Calculated properties

PET-MAD-S 1.6 (machine-learned potential) predicts that cubic AlIrLiTa in F-43m, #216 (biaxial ε_∥ = +1.5%, (001) plane) has a volume of 14.6 Å^3/atom.
r2SCAN+rVV10 gives the point defect Co_Ni (next to 4 Fe and 8 Ni) in tetragonal Fe3Ni7Pt2 in P4/mmm, #123 (sublattice concentration 1/28) (remark: doubtful: it includes the strain energy of another functional's geometry) a substitution energy E_sub of 0.11 eV.